At the DFT-r2SCAN level, SrCdCl4 in I41/a shows a κ_ph,a (300 K, r2SCAN BTE) of 0.79 W/m·K, a lattice thermal conductivity along the b axis at 300 K (BTE, r2SCAN) of 0.79 W/m·K, a lattice thermal conductivity along the c axis at 300 K (BTE, r2SCAN) of 0.69 W/m·K, a thermal-conductivity-weighted median phonon mean free path at 300 K from r2SCAN BTE calculations of 6.3 nm, an isotope-pure κ_ph at T = 300 K, averaged over directions (BTE, r2SCAN) of 0.76 W/m·K and a Γ_4ph/Γ_total of heat-carrying phonons at 300 K (r2SCAN, BTE) of 21.2 %.